Simulation summary

(110)-oriented Fe2Ni5Ga surface in Fmmm | PET-MAD, on structures that it relaxed and DFT didn't (remark: on (110), with the saddle 0.14 eV below the gas) | E_a(H2O(g) dissociative adsorption, MLIP//MLIP) 0.00 eV